Simulation summary

Calculations on the (001) surface of Pd5TlAs in P4/mmm (ending in PdTl over 2 Pd and, on the other side, ending in 2 Pd over As) with DFT-r2SCAN yield an averaged surface energy E_surf of 1.18 J m-2 and an azimuthally averaged mean surface stress (tensile > 0) of 1.8 N/m.
Calculations on the (101) facet of tetragonal Sc-Ru-Ag compound Sc2RuAg3 in P4/mmm, #123 (ScAg termination above RuAg) with DFT-r2SCAN yield an electron work function of 3.26 eV.